Computed values

KBiO3 (space group Pn-3, cubic), 4f7/2 core orbital of bismuth / HSE06 hybrid DFT / BE relative to the VBM: 154.36 eV
GdVO4 (space group I41/amd), V 2p core level, reference: vanadium, in space group 229 / r2SCAN meta-GGA / BE relative to the VBM: 514.14 eV / chemical shift of the core level: 2.04 eV / initial-state contribution to the core-level shift: -0.03 eV / screening contribution to the core-level shift: 2.08 eV
WMo3Se8 (space group P-6m2), W 4f core level, reference: tungsten, in space group 229 / r2SCAN meta-GGA / BE relative to the VBM: 31.78 eV / chemical shift of the core level: 0.38 eV / initial-state contribution to the core-level shift: 0.28 eV / screening contribution to the core-level shift: 0.10 eV
clinopyroxene ZnSiO3 (space group C2/c), Si 2p core level, reference: silicon, in space group 227 / r2SCAN meta-GGA / BE relative to the VBM: 99.78 eV / chemical shift of the core level: 0.99 eV / initial-state contribution to the core-level shift: -1.28 eV / screening contribution to the core-level shift: 2.27 eV
pyrochlore AgSbO3, 3d5/2 core orbital of silver / HSE06 hybrid DFT / BE relative to the VBM: 363.90 eV
La2NiO4 (space group I4/mmm), Ni 2p3/2 core level / r2SCAN+U / BE relative to the VBM: 856.00 eV
SrAl12O19 (space group P63/mmc), Al 2p core level, reference: aluminium, in space group 225 / r2SCAN meta-GGA / BE relative to the VBM: 72.48 eV / chemical shift of the core level: -0.22 eV / initial-state contribution to the core-level shift: -2.73 eV / screening contribution to the core-level shift: 2.51 eV
In4Se3S (space group P63mc, hexagonal), 3d core orbital of indium, reference: indium, in space group 139 / r2SCAN meta-GGA / BE relative to the VBM: 444.41 eV / chemical shift of the core level: 0.51 eV / initial-state contribution to the core-level shift: -0.32 eV / screening contribution to the core-level shift: 0.82 eV